DFT results

r2SCAN+U shifted to the HSE06 gap predicts that LiCo(SeO4)2 (C2/m) has a n∞ of 1.95, an electronic contribution to the dielectric constant of 3.81, a n(589 nm) of 2.07, a static electronic birefringence of 0.042, a birefringence Δn at 589 nm of 0.087 and an E_onset (direct absorption, α = 1/μm) of 2.66 eV.

r2SCAN+rVV10 shifted to the HSE06 gap predicts that C10H8Cl2O3 (Cc) has a n∞ of 1.81, an electronic contribution to the dielectric constant of 3.27, a n(589 nm) of 1.87, a static electronic birefringence of 0.463, a birefringence Δn at 589 nm of 0.557 and an Abbe's number of 16.

r2SCAN+rVV10 shifted to the HSE06 gap predicts that C₁₄H₁₂BF₂NO₂ (Cc, no. 9) has a n∞ of 1.85, an electronic contribution to the dielectric constant of 3.42, a n(589 nm) of 2.01, a static electronic birefringence of 0.637, a birefringence Δn at 589 nm of 0.928 and an E_onset (direct absorption, α = 1/μm) of 2.94 eV.

r2SCAN+rVV10 shifted to the HSE06 gap gives RbAgCuBr₆ (Cm, no. 8) a n∞ of 4.15, an electronic contribution to the dielectric constant of 17.2, a n(589 nm) of 1.86, a static electronic birefringence of 3.811, a birefringence Δn at 589 nm of 1.196 and an E_onset (direct absorption, α = 1/μm) of 0.79 eV.

r2SCAN shifted to the HSE06 gap gives Cs₃NaPu₂O₉ (P3̄m1, no. 164) a n∞ of 2.20, an electronic contribution to the dielectric constant of 4.84, a n(589 nm) of 2.38, a static electronic birefringence of 0.008, a birefringence Δn at 589 nm of 0.009 and an E_onset (direct absorption, α = 1/μm) of 2.81 eV.

r2SCAN shifted to the HSE06 gap with spin–orbit coupling predicts that Ca2PoI2 (P-3m1) has a n∞ of 2.20, an electronic contribution to the dielectric constant of 4.84, a n(589 nm) of 2.35, a static electronic birefringence of 0.043, a birefringence Δn at 589 nm of 0.080 and an E_onset (direct absorption, α = 1/μm) of 3.14 eV.

r2SCAN+U shifted to the HSE06 gap predicts that Ra₂MoF₈ (C2/m, no. 12) has a n∞ of 1.54, an electronic contribution to the dielectric constant of 2.38, a n(589 nm) of 1.56, a static electronic birefringence of 0.043, a birefringence Δn at 589 nm of 0.048 and an E_onset (direct absorption, α = 1/μm) of 5.54 eV.

r2SCAN shifted to the HSE06 gap predicts that TiSnGeO₆ (P3̄1c, no. 163) has a n∞ of 2.11, an electronic contribution to the dielectric constant of 4.44, a n(589 nm) of 2.16, a static electronic birefringence of 0.099, a birefringence Δn at 589 nm of 0.106 and an Abbe's number of 27.

r2SCAN shifted to the HSE06 gap gives Rb4AgNp3O12 (Im-3m) a n∞ of 2.07, an electronic contribution to the dielectric constant of 4.30, a n(589 nm) of 2.15, an E_onset (direct absorption, α = 1/μm) of 3.27 eV, a calculated excess of the optical onset over the energy gap of 0.76 eV and an E_onset (direct absorption, α = 10/μm) of 3.95 eV.

r2SCAN shifted to the HSE06 gap predicts that Li₂MgPdO₄ (P2/m, no. 10) has a n∞ of 2.28, an electronic contribution to the dielectric constant of 5.22, a n(589 nm) of 2.42, a static electronic birefringence of 0.210, a birefringence Δn at 589 nm of 0.235 and an E_onset (direct absorption, α = 1/μm) of 2.91 eV.

r2SCAN+rVV10 shifted to the HSE06 gap gives RbBaAsS₄ (P2₁/m, no. 11) a n∞ of 2.08, an electronic contribution to the dielectric constant of 4.34, a n(589 nm) of 2.17, a static electronic birefringence of 0.050, a birefringence Δn at 589 nm of 0.067 and an Abbe's number of 17.

r2SCAN+U shifted to the HSE06 gap predicts that CeGdAl₂O₆ (Imm2, no. 44) has a n∞ of 1.96, an electronic contribution to the dielectric constant of 3.83, a n(589 nm) of 1.98, a static electronic birefringence of 0.033, a birefringence Δn at 589 nm of 0.034 and an Abbe's number of 53.

r2SCAN shifted to the HSE06 gap predicts that ZnAuO2 (P-1) has a n∞ of 2.54, an electronic contribution to the dielectric constant of 6.43, a n(589 nm) of 2.83, a static electronic birefringence of 0.406, a birefringence Δn at 589 nm of 0.787 and an E_onset (direct absorption, α = 1/μm) of 2.15 eV.

r2SCAN+U shifted to the HSE06 gap predicts that MgMn₈Si₁₀O₃₀ (P1, no. 1) has a n∞ of 1.74, an electronic contribution to the dielectric constant of 3.02, a n(589 nm) of 1.80, a static electronic birefringence of 0.048, a birefringence Δn at 589 nm of 0.088 and an E_onset (direct absorption, α = 1/μm) of 2.33 eV.

r2SCAN shifted to the HSE06 gap gives NaInSe₂ (R3̄m, no. 166) a n∞ of 2.57, an electronic contribution to the dielectric constant of 6.59, a n(589 nm) of 2.82, a static electronic birefringence of 0.135, a birefringence Δn at 589 nm of 0.207 and an E_onset (direct absorption, α = 1/μm) of 2.39 eV.

r2SCAN+U shifted to the HSE06 gap gives V₄O₃F₉ (P1, no. 1) a n∞ of 1.92, an electronic contribution to the dielectric constant of 3.70, a n(589 nm) of 2.09, a static electronic birefringence of 0.295, a birefringence Δn at 589 nm of 0.451 and an E_onset (direct absorption, α = 1/μm) of 2.56 eV.